Simulation summary

With r2SCAN, we obtain for NbPd2Al3 [No. 123] an electronic density of states at the Fermi level N(EF) of 0.28 per eV per atom. With r2SCAN, we obtain for ScZrSeS [No. 160] an electronic density of states at the Fermi level N(EF) of 0.79 per eV per atom. Calculations on HfZrRu [No. 107] with r2SCAN yield an electronic density of states at the Fermi level N(EF) of 0.91 per eV per atom. With r2SCAN, we obtain for Ca3Cu2Sb3 [Cmcm] an electronic density of states at the Fermi level N(EF) of 0.27 per eV per atom. With r2SCAN, we obtain for Y3Ir2Ga [No. 123] an electronic density of states at the Fermi level N(EF) of 0.42 per eV per atom. With r2SCAN, we obtain for Y2Nb2Ge2C [I4/mmm] an electronic density of states at the Fermi level N(EF) of 0.52 per eV per atom. With r2SCAN, we obtain for ordered YCu2Ga1.5Al0.5 [No. 115] an electronic density of states at the Fermi level N(EF) of 0.45 per eV per atom. Calculations on YCI [No. 12] with r²SCAN+rVV10 yield an electronic density of states at the Fermi level N(EF) of 0.33 per eV per atom. Calculations on Pt2AuGe4 [No. 166] with r2SCAN yield an electronic density of states at the Fermi level N(EF) of 0.32 per eV per atom. Calculations on ordered HgTe0.8Se0.2 [No. 160] with r²SCAN+rVV10 yield an electronic density of states at the Fermi level N(EF) of 0.013 per eV per atom. With r2SCAN, we obtain for CaAgAuGa2 [No. 44] an electronic density of states at the Fermi level N(EF) of 0.47 per eV per atom. Calculations on Y6RhSb2 [No. 189] with r²SCAN+rVV10 yield an electronic density of states at the Fermi level N(EF) of 0.48 per eV per atom. Calculations on La3Pt4As4 [No. 71] with r2SCAN yield an electronic density of states at the Fermi level N(EF) of 0.34 per eV per atom. With r2SCAN, we obtain for CmCuZnP2 [No. 156] an electronic density of states at the Fermi level N(EF) of 0.037 per eV per atom. With r2SCAN, we obtain for TiAgSn [No. 194] an electronic density of states at the Fermi level N(EF) of 0.45 per eV per atom. With r2SCAN, we obtain for YMg2Ag2 [No. 139] an electronic density of states at the Fermi level N(EF) of 0.56 per eV per atom. With r2SCAN, we obtain for Nb2FeP [No. 11] an electronic density of states at the Fermi level N(EF) of 0.45 per eV per atom. With r²SCAN+rVV10, we obtain for Y4CuTe2Se [No. 10] an electronic density of states at the Fermi level N(EF) of 0.64 per eV per atom. Calculations on Ti2TaAu [No. 123] with r2SCAN yield an electronic density of states at the Fermi level N(EF) of 0.93 per eV per atom. Calculations on CoU2S5 [C2/c] with r2SCAN yield an electronic density of states at the Fermi level N(EF) of 0.17 per eV per atom. With r2SCAN, we obtain for LaSc2Zn9 [No. 166] an electronic density of states at the Fermi level N(EF) of 0.62 per eV per atom. With r2SCAN, we obtain for LaRhIrGe2 [No. 119] an electronic density of states at the Fermi level N(EF) of 0.36 per eV per atom. Calculations on germanium phosphide [No. 160] with r²SCAN+rVV10 yield an electronic density of states at the Fermi level N(EF) of 0.012 per eV per atom. Calculations on Y3Rh9Zn3Si2 [P-62m] with r2SCAN yield an electronic density of states at the Fermi level N(EF) of 0.35 per eV per atom.